In2Se3 (space group P-3m1), electrons by r2SCAN with spin–orbit coupling (remark: The undoped crystal's own electrons and holes change the coefficient by 10 μV/K or more up to 10¹⁸ per cm³ at 300 K, up to 10¹⁹ at 600 K and up to 10²⁰ at 900 K, and the second set's often at heavier doping and lower temperature too. Those values hang on the gap, and on giving electrons and holes the same relaxation time. r2SCAN usually makes a gap too narrow. HSE06 gives these bands a gap of 0.60 eV) → maximum power factor divided by relaxation time at 300 K 7.3 ×10¹⁰ W/(m K² s), maximum power factor divided by relaxation time at 600 K 20 ×10¹⁰ W/(m K² s), maximum power factor divided by relaxation time at 900 K 34 ×10¹⁰ W/(m K² s)
Ba2Cu3Zn (space group Fmmm) by r2SCAN meta-GGA → cell volume per atom 25.5 Å^3/atom